Simulation summary

Formula	Space group	Case	Method	Remark	Result	measured
orthorhombic K2TiO3	Cmcm, orthorhombic	interstitial K	r2SCAN with HSE06 band edges	further charges may be stable	ZPL position for hole capture by a center of charge 0 4.24 eV; Franck-Condon shift dFC for capture of a hole by a center of charge 0 1.00 eV; mean phonon energy of the q → q + 1 hole-capture transition with q = 0 74 meV; lower limit of the Huang-Rhys parameter for hole capture at q = 0 13.5; classical activation barrier to radiationless hole capture at a centre of charge 0 2.64 eV; PL band maximum ħω_max for radiative capture of a VBM hole in charge state 0 3.25 eV	-
monoclinic Na2PdBr6	P2_1/c, monoclinic	-	r2SCAN+rVV10	-	average volume per atom 26.2 Å³/atom	-
SrGa2Si2O8	P21/c	Al on Si's site, site 4e at 0.06 0.08 0.74	r2SCAN with HSE06 band edges	further charges may be stable	zero-phonon transition energy for electron capture by the q = 0 defect 3.86 eV; lattice reorganization energy λ (e⁻ capture, initial q = 0) 1.35 eV; average phonon energy for electron capture in charge state 0 62 meV; S (Huang–Rhys, lower bound) for e⁻ capture at q = 0 21.7; classical barrier height Eb for radiationless electron capture at defect charge 0 1.16 eV; PL peak position for radiative electron capture by the 0 charge state 2.51 eV	-
tetragonal GaCrRuO6	P4_2nm, tetragonal	-	r2SCAN+U	-	E above hull 26 meV atom⁻¹; crystallographic density Dx 5.87 g/cm^3	-
NaClO3	P213	-	revPBE	-	a-axis length 6.906 Å	a = 6.576 Å (single crystal, 298.2 K, X-ray diffraction)
AgTcCl4	P-1	-	hybrid DFT (HSE06)	-	calculated energy band gap 2.59 eV	-
monoclinic MgZnPbSnTe4	P2/m, monoclinic	-	hybrid DFT (HSE06)	-	calculated energy band gap 0.00 eV	-
In4As3P	P-43m	electrons	r2SCAN+SOC	The undoped crystal's own electrons and holes change the coefficient by 10 μV/K or more up to 10¹⁸ per cm³ at 900 K, and the second set's often at heavier doping and lower temperature too. Those values hang on the gap, and on giving electrons and holes the same relaxation time. r2SCAN usually makes a gap too narrow. HSE06 gives these bands a gap of 0.57 eV	Seebeck coefficient at 900 K and a carrier concentration of 1e+18 cm⁻³ -144 uV/K; Seebeck coefficient at 900 K and a carrier concentration of 1e+19 cm⁻³ -102 uV/K	-
In17PaMo2TcO36	P1	-	hybrid DFT (HSE06)	-	calculated energy band gap 2.29 eV	-
monoclinic C6H14O5	P2_1, monoclinic	-	r2SCAN+rVV10	-	electron DOS mass mde 3.7 m₀; Nc at room temperature 1.8e+20 per cm³; energy offset of the second conduction band from the first 0.23 eV; effective hole mass 11 m₀; mdh* 10 m₀; effective density of states at the valence band edge at room temperature 8.4e+20 per cm³	-
tetragonal Sc4IrAu	P4/mmm, tetragonal	-	DFT (r2SCAN)	doubtful	min. optical phonon freq. at Γ (imag. as negative) 50.82 cm-1	-
trigonal Ba3BiTe2O9	P-3m1, trigonal	-	DFT (r2SCAN)	-	Im ε_inter at ħω = 3 eV 3.1; Im ε_inter at ħω = 5 eV 3.7	-
RhIrZn2	Cm	-	DFT (r2SCAN)	-	E_form -0.30 eV atom⁻¹	-
(010) orthorhombic AgC2N3 surface	Pnma, orthorhombic	outermost layer AgC2N3, subsurface AgC2N3	r2SCAN+rVV10	-	γ_surf 0.19 J m-2	-
α-SnO	-	dilute S solute	r2SCAN+rVV10	it replaces O; with a chemical potential of -2.93 eV for the replaced atom	solution energy relative to the elemental solute 0.62 eV	-
Sr6Ag2N	P21/c	-	DFT (r2SCAN)	-	average QTAIM charge of Sr 1.14 e; average QTAIM charge of Ag -2.38 e; average QTAIM charge of N -2.07 e	-
triclinic Ag3Hf2F14	P-1, triclinic	-	DFT (r2SCAN)	-	maximum local magnetic moment 0.61 μB; μ0M 0.00 T	-
ZrCoZnAl	F-43m	-	DFT (r2SCAN)	-	unscreened Drude plasma frequency ħω_p 1.77 eV; lowest bulk plasmon energy 16.24 eV; αs (opaque sample) 46 %; visible light transmission (VLT) through a 10 nm film 21 %; average interband ε₂ between 800 and 2500 nm 32	-
silica (101) (P4_12_12)/BaMg2Sb2 (0001) (P-3m1)	-	-	r2SCAN+rVV10 with HSE06 band edges	-	valence-band edge of SiO2 above that of BaMg2Sb2 -4.59 eV; conduction-band edge of SiO2 above that of BaMg2Sb2 1.80 eV	-
monoclinic Ba2NbF8	Cm, monoclinic	-	DFT (r2SCAN)	-	shortest Nb–F distance 1.99 Å; shortest Ba–F distance 2.61 Å	-
La2Pt3ZnGa4	P-4m2	-	DFT (r2SCAN)	-	density of states at the Fermi energy 0.59 per eV per atom	-
LaIr2AsSi	I4mm	-	hybrid DFT (HSE06)	-	density of states N(E) averaged over approximately EF ± 0.2 eV 0.262 states/eV per atom	-
tetragonal ordered W0.75Mo0.25O3	I4mm, tetragonal	-	hybrid DFT (HSE06)	-	lowest photon energy hν with α ≥ 10 μm⁻¹ 2.658 eV; power reflection coefficient at 589 nm 17.84 %; index of refraction at 589 nm 2.462; index of refraction at 193 nm 2.086; extinction coefficient k at 193 nm 1.351	-
trigonal ordered Ge0.25Si0.75O2	P3_221, trigonal	Al on the Si site, site 6c at 0.23 0.5 0.68	r2SCAN with HSE06 band edges	further charges may be stable	(0/1-) charge transition level above the VBM 2.43 eV; (0/1-) charge transition level below the CBM 4.54 eV	-